First-principles data

crystal & space group & case & method & ΔV_rel(Pd_i) [Å³] & net spin moment change of the simulation cell after inserting one palladium atom [μB] \\
\hline
Cl8 Cs2 Sr3 & C2/m & palladium in an interstitial position & r²SCAN+rVV10 & -184.7 & 0.00 \\